Computed values

crystal  space group  method  energy above hull [meV/atom]  cohesive energy [eV/atom]  states at Fermi level [per eV per atom]  unenhanced Sommerfeld coefficient [mJ/(mol K²)]  density [g/cm³]  formation energy with spin-orbit coupling [eV/atom]
Sr3Bi2V3O14  P-1  r²SCAN  50  5.44  0.21  10.8  5.47  -2.504
Sc2Pt2In3Ga  Cm  r²SCAN  42  4.48  0.38  7.12  9.43  -0.791